| Crystal | Symmetry | Theory | Remark | Result |
|---|---|---|---|---|
| tetragonal CdHgSe2 | P-4m2 | GGA-PBEsol | - | volume of the unit cell (4 atoms) 114.5 Å³ |
| monoclinic Rh3Si2Te4 | P2_1/c | r2SCAN+rVV10 | - | cell volume 361.6 Å³; number of atoms in the cell 18 |
| rhombohedral copper scandium oxide (CuScO2) | R-3m | PW91 | - | cell volume (hexagonal axes) 132.5 Å³; number of atoms in the cell 12 |
| tetragonal CaCdSi | P4/nmm | vdW-DF3-opt1 | - | volume of the conventional unit cell 135.5 Å³; number of formula units Z 2; volume per atom 22.59 Å³ |
| rhombohedral Cd2SSe | R-3m | optB88-vdW | - | conventional cell volume (hexagonal axes) 263.6 Å³; number of formula units Z 3; volume per atom 21.97 Å³ |
| cubic sodium aluminum hexahydride (Na3AlH6) | Fm-3m | r2SCAN meta-GGA | - | cell volume V (Z = 4) 454.0 Å³ |
| tetragonal Sn3Pb3Se5Te | P4mm | r2SCAN meta-GGA | - | cell volume 357.4 Å³; number of formula units Z 1; volume per atom 29.78 Å³ |
| tetragonal CaMgSn2P4 | I-4 | PET-MAD-S 1.6+D3(BJ) (machine-learned potential) | - | unit cell volume 424.0 Å³; number of formula units Z 2 |
| Rb4AgBr3 | Cmmm | r2SCAN+rVV10 | - | volume of the unit cell 660.6 Å³; number of atoms in the cell 16; volume per atom 41.29 Å³ |
| rhombohedral W3Mn | R-3m | DFT-LDA | - | unit-cell volume (hexagonal axes) 171.3 Å³; number of formula units Z 3 |
| rhombohedral Mg5Se4Te | R3m | vdW-DF | - | cell volume (hexagonal axes) 889.1 Å³; number of formula units Z 3 |
| CeIr3 | R-3m | PET-OMat-S (machine-learned potential) | - | volume of the unit cell (hexagonal axes, Z = 9) 650.5 Å³; volume per atom 18.07 Å³ |
| Th4N2Bi2SO | C222 | LAK | - | cell volume V (Z = 2) 490.1 Å³; volume per atom 24.50 Å³ |
| KHoS2 | R-3m | GGA-PBEsol | not the ground state | unit cell volume (hexagonal axes, 12 atoms) 298.3 Å³ |
| orthorhombic Zn3SSeTe | Imm2 | MACE-MPA-0 (machine-learned potential) | - | unit-cell volume 293.3 Å³; number of atoms in the cell 12 |
| orthorhombic GdMg5Cu2 | Immm | r2SCAN meta-GGA | - | volume of the unit cell (16 atoms) 332.3 Å³; volume per atom 20.77 Å³ |
| hexagonal Sc2SeS | P6_3/mmc | r2SCAN meta-GGA | - | volume of the conventional unit cell 153.5 Å³; number of formula units Z 2 |
| trigonal Li3TlGa2O6 | P-31m | r2SCAN+rVV10 | - | unit cell volume (Z = 2) 255.4 Å³ |
| La2Cu4Zn2GaSn | C222 | PET-MAD-S 1.6 (machine-learned potential) | - | volume of the unit cell (Z = 2) 373.9 Å³ |
| tetragonal lanthanum oxychloride | - | revPBE+D3 | - | unit cell volume 115.7 Å³; number of formula units Z 2 |
| hexagonal Ti4AlSiC2 | P-6m2 | PET-OMat-S (machine-learned potential) | - | unit-cell volume 107.8 Å³; number of atoms in the cell 8 |
| C14 Laves phase Fe2Nb | P6_3/mmc | GGA-PBEsol | doubtful | cell volume 147.9 Å³; number of atoms in the cell 12 |
| orthorhombic silver metasilicate (Ag2SiO3) | Pmmn | SevenNet-0 (machine-learned potential) | - | unit cell volume (12 atoms) 159.2 Å³; volume per atom 13.27 Å³ |
| monoclinic Sr2AsPF2 | Pm | GGA-PBEsol | doubtful: it relaxed to a cell whose proportions differ from the given one's by over 8% | unit cell volume 116.5 Å³; number of formula units Z 1; volume per atom 19.42 Å³ |